Computed values

Q: What does r2SCAN with HSE06 band edges give for a N-on-O substitution in RbLaW2O8 (rubidium lanthanum tungstate) [No. 12] (site 4i at 0.49 0 0.65) (remark: further charges may be stable)?
A: The PL FWHM (300 K, electron capture, initial charge 0) is 0.67 eV.

Q: What does r2SCAN+rVV10 with HSE06 band edges give for a Sb monovacancy in Ba2GeSb4S10 [No. 135] (site 8h at 0.13 0.41 0) (remark: further charges may be stable)?
A: The PL FWHM (300 K, electron capture, initial charge 0) is 0.45 eV.

Task: estimate the r2SCAN with HSE06 band edges result for a Be-on-Y substitution in cubic yttria (site 8a at 0 0 0).
Answer: PL FWHM (300 K, electron capture, initial charge 0) 0.65 eV

Task: estimate the r2SCAN with HSE06 band edges result for a Mg-on-Y substitution in Y7LaO12 [No. 15] (site 4b at 0 0.5 0).
Answer: PL FWHM (300 K, electron capture, initial charge 0) 0.66 eV

Q: What does r2SCAN+rVV10 with HSE06 band edges give for a Sb-on-In antisite defect in InBa2SbSe5 [No. 36] (remark: further charges may be stable; By its imaginary polar vibration the perfect crystal would distort at 0 K, and these numbers are for the undistorted form)?
A: The PL FWHM (300 K, electron capture, initial charge +1) is 0.34 eV.

Q: What does r2SCAN with HSE06 band edges give for Mg on Lu's site in Lu2WO6 [P212121] (site 4a at 0.01 0.1 0.47)?
A: The PL FWHM (300 K, electron capture, initial charge 0) is 0.73 eV.

Q: What does r2SCAN with HSE06 band edges give for a Mg-on-Ti antisite defect in TiMg3BaN4 [No. 8] (remark: further charges may be stable)?
A: The PL FWHM (300 K, electron capture, initial charge -1) is 0.40 eV.

Q: What does r2SCAN with HSE06 band edges give for a Sn-on-Ga substitution in GaMgF5 [No. 20]?
A: The PL band width W(300 K) for hole capture by the 0 state is 0.93 eV.

Q: What does r2SCAN with HSE06 band edges give for interstitial Ru in Pb2ZrTiO6 [R3m] (remark: further charges may be stable)?
A: The PL band width W(300 K) for hole capture by the +1 state is 0.45 eV.

Task: estimate the r2SCAN+rVV10 with HSE06 band edges result for a Ga-on-Ge substitution in δ-germanium disulfide (remark: further charges may be stable).
Answer: PL FWHM (300 K, electron capture, initial charge 0) 0.42 eV

Q: What does r2SCAN with HSE06 band edges give for a P monovacancy in InZnPS [No. 160] (remark: further charges may be stable)?
A: The PL band width W(300 K) for hole capture by the 0 state is 0.29 eV.

Q: What does r2SCAN+rVV10 with HSE06 band edges give for a Zr-on-Y substitution in YCaLiBr6 [No. 163]?
A: The PL band width W(300 K) for hole capture by the 0 state is 0.45 eV.